First-principles data

compound  space group  case  method  remark  formation energy [eV]
trigonal BiGeNaTe3  P3m1  neutral native Bi interstitial (Bi(i)), 24-atom cell, from the pure elements  SCAN+rVV10  doubtful: it includes the strain energy of another functional's geometry  2.58
Ba2Zn4GaSi3  P-4m2  neutral Zn vacancy, site 2g at 0 0.5 0.63, Zn-rich  r²SCAN  ends as Ga on Zn's site beside a vacancy of Ga  0.38
hexagonal CGa2Mo2  P6_3/mmc  neutral Ga monovacancy (V(Ga)), Ga-rich  r²SCAN  -  2.33
monoclinic Ge6SiSn  Cm  neutral Ge monovacancy (V(Ge)) (site 6 of 6), 32-atom cell, from the pure elements  r2SCAN+rVV10  -  2.57
hexagonal Al3LaNi2  P6/mmm  neutral Ni-on-Al antisite defect (Ni(Al)), 36-atom cell, from the pure elements  GGA-PBEsol  -  0.61
orthorhombic MgSe2  Pnnm  neutral Mg monovacancy (V(Mg)), 24-atom cell, Se-rich  r²SCAN  -  1.71
tetragonal Ba2O9Ti5  P4/mmm  neutral interstitial H atom (H(i)), 32-atom cell, from the pure elements  r2SCAN+D3(BJ)-ATM  -  -0.82
triclinic BLaN2  P-1  neutral N monovacancy (V(N)), N-rich  r²SCAN  -  3.53
Pb7F12Cl2  P-6  neutral F vacancy (7-fold site), 42-atom cell, from the pure elements  HSE  -  4.90
Hf2NbCr2C5  R3m  neutral Hf vacancy (site 2 of 2), 40-atom cell, from the pure elements  r²SCAN  -  8.04
cubic AlIn7  Fm-3m  neutral In monovacancy (V(In)) (next to 12 In), 32-atom cell, Al-rich  GGA-PBEsol  doubtful  0.09
Ta4SiTe4  Pbam  neutral Te vacancy, site 4g at 0.18 0.81 0, Te-rich  r2SCAN+rVV10  -  2.59
monoclinic GaIn3P2Sb2  Pm  neutral P monovacancy (V(P)) (next to 2 Ga and 2 In), 32-atom cell, from the pure elements  HSE  doubtful: it includes the strain energy of another functional's geometry  1.70
trigonal C3Hf2Ti  P-3m1  neutral Hf-on-Ti antisite defect (Hf(Ti)), 48-atom cell, from the pure elements  PET-OMAD-S (machine-learned potential)  -  -0.20
rhombohedral AlN4Sc2Y  R-3m  neutral Sc-on-Y antisite defect (Sc(Y)), 32-atom cell, from the pure elements  r²SCAN  -  -0.81
L12 Ni3Pt  -  neutral Ni monovacancy (V(Ni)), Ni-rich  r²SCAN  -  1.27
monoclinic Pt4Si3Sr2  C2  neutral Pt-on-Si antisite defect (Pt(Si)) (5-fold site), 36-atom cell, from the pure elements  r²SCAN  -  0.70
triclinic Al3Ga3In2Sb8  P1  neutral interstitial O atom (O(i)), 32-atom cell, from the pure elements  LDA  doubtful: it includes the strain energy of another functional's geometry  -2.79
Pb3Ga3Ge2SbO14  P321  neutral Sb-on-Ga antisite, 46-atom cell, from the pure elements  GGA-PBEsol  -  2.71
Pt7Al  Fm-3m  neutral Al vacancy, 32-atom cell, Al-rich  SOGGA  doubtful  3.15
monoclinic Ag2CdS2SiTe2  C2  neutral Ag monovacancy (V(Ag)), Ag-rich  r2SCAN+rVV10  -  0.39
Pb7S5Se2  I4/mmm  neutral Pb-on-Se antisite, 28-atom cell, from the pure elements  LDA  -  1.95
triclinic GaIn6Sb7  P1  neutral native Ga interstitial (Ga(i)), 28-atom cell, from the pure elements  r2SCAN+SOC  doubtful: it includes the strain energy of another functional's geometry  1.56
tetragonal Co2NiTe4  I4_1/amd  neutral Ni-on-Co antisite defect (Ni(Co)), 28-atom cell, from the pure elements  GGA-PBEsol  -  0.01